Calculated properties

MACE-MPA-0 (machine-learned potential) predicts that Ag3AsO4 in R3c (ε_[11-20] = +0.5%, uniaxial) has an energy relative to the unstrained cell of 0.035 meV/atom and a uniaxial stress, positive in tension of 0.152 GPa.
optPBE-vdW predicts that rhombohedral GeTe (+5.4% shear, axes [11-20] and [1-100]) has an energy relative to the unstrained cell of 8.280 meV/atom and a shear stress of 1.676 GPa.
r²SCAN predicts that ordered In0.25Ga0.25Al0.5N in P-42m ((001)-plane biaxial strain: +1%) has an energy relative to the unstrained cell of 1.606 meV/atom and a mean in-plane stress, positive in tension of 2.338 GPa.
r²SCAN+rVV10 predicts that Ag2CdSSnTe3 in Cm (ε_[010] = -2%, uniaxial) has an energy relative to the unstrained cell of 1.530 meV/atom and a uniaxial stress, positive in tension of -0.791 GPa.
r²SCAN predicts that Au3RbSi in R3m ((11-20)-plane biaxial strain: +1.5%) has an energy relative to the unstrained cell of 3.049 meV/atom and a mean in-plane stress, positive in tension of 1.367 GPa.
GFN1-xTB (tight binding) gives ordered Al0.5Ga1.5O3 in R3 ((0001)-plane biaxial strain: +1%) an energy relative to the unstrained cell of 1.947 meV/atom and a mean in-plane stress, positive in tension of 2.949 GPa.
SevenNet-l3i5 (machine-learned potential) gives Te3Ti in P4/mmm ((110) in-plane biaxial strain of +2%, no out-of-plane cell relaxation) an energy relative to the unstrained cell of 8.623 meV/atom and a mean in-plane stress, positive in tension of 2.329 GPa.
MEAM (force field) predicts that Ni7V in Fm-3m ((001)-plane biaxial strain: +1%) has an energy relative to the unstrained cell of 1.794 meV/atom and a mean in-plane stress, positive in tension of 2.519 GPa.
r²SCAN+rVV10 predicts that ordered GeSb2Se0.5Te3.5 in Pm (+2.25% shear, axes [010] and [001]) has an energy relative to the unstrained cell of 0.833 meV/atom and a shear stress of 0.376 GPa.
GFN1-xTB (tight binding) gives beta-N4Si3 (+3.38% shear, axes [0001] and [1-100]) an energy relative to the unstrained cell of 2.889 meV/atom and a shear stress of 2.413 GPa.
r²SCAN+rVV10 gives ordered In0.25Ga0.5Al0.25Sb in P-42m ((001)-plane biaxial strain: +1%) an energy relative to the unstrained cell of 1.443 meV/atom and a mean in-plane stress, positive in tension of 0.756 GPa.
PET-OMat-S+D3(BJ) (machine-learned potential) predicts that ORb2Se2Zn2 in C2/m (ε_[100] = -1%, uniaxial) has an energy relative to the unstrained cell of 0.619 meV/atom and a uniaxial stress, positive in tension of -0.842 GPa.